First-principles data

manganese iron aluminum boride Mn₂Fe₂AlB₄ [Immm, orthorhombic], (010) surface / r2SCAN meta-GGA / surface energy: 2.01 J/m²
Er-Ni-Sn compound Er₂NiSn₆ [Cmmm, orthorhombic] / r2SCAN meta-GGA / unscreened plasma energy of free electrons: 4.60 eV / least unscreened plasma energy over polarisations: 2.72 eV / lowest plasmon: 14.28 eV / plasmonic quality −ε1/ε2 at 633 nm: 0.19 / sunlight absorbed by an opaque piece: 38 % / daylight through a 10 nm film: 20 %
W-Ru compound WRu₃ [P6̄m2, hexagonal] / r2SCAN meta-GGA / reflectance (450 nm): 72 % / reflectance (550 nm): 67 % / reflectance (633 nm): 68 % / reflectance (650 nm): 69 %
F₁₂NiSb₂ [P1̄, triclinic] / HSE06 hybrid DFT / theoretical band gap: 5.84 eV
BS₂Tl [R3̄m, rhombohedral] / r2SCAN meta-GGA / isochoric specific heat at 298 K: 0.288 J/(g K)
zirconium titanium nitride Zr₅TiN₂ [P2/m, monoclinic] / r2SCAN meta-GGA / density: 6.31 g/cm³ / energy above competing phases: 51 meV/atom / cohesive energy: 6.34 eV/atom / states at Fermi level: 0.54 per eV per atom
Pd7ZnAs2 [I4/mmm] / r2SCAN meta-GGA / volume: 15.8 Å³ per atom
Ca2GaSn2 [P4/mbm] / r2SCAN meta-GGA / states at Fermi level with spin-orbit coupling: 0.44 per eV per atom
aluminum bromide AlBr₂ [C2/m, monoclinic], lattice parameters set to GaBr₂ values / r²SCAN+D3(BJ) (remark: without LO-TO splitting) / highest zone-center phonon: 485 cm⁻¹
Cu2O(SO4) [C2/c] / r²SCAN+U / density: 4.60 g/cm³; vs measured: Cu2O(SO4) (dolerophanite, C2/m): density = 4.171 g/cm³ (298 K, X-ray density, X-ray diffraction)
AlBaFGe [P4/nmm, tetragonal] / r2SCAN meta-GGA / vibrational free energy (50 K): 33 meV/atom / vibrational free energy (100 K): 29 meV/atom / vibrational free energy (200 K): 11 meV/atom / vibrational free energy (298 K): -18 meV/atom / vibrational free energy (600 K): -150 meV/atom / vibrational free energy (1000 K): -383 meV/atom
lanthanum chromium nitride La₃CrN₅ [I4/mcm, tetragonal] / r²SCAN shifted to the HSE06 gap / refractive index at long wavelengths: 3.01 / electronic permittivity: 9.07 / refractive index at 589 nm: 3.46 / birefringence at long wavelengths: 0.093 / birefringence at 589 nm: 0.239 / onset of direct absorption at 1 per μm: 1.84 eV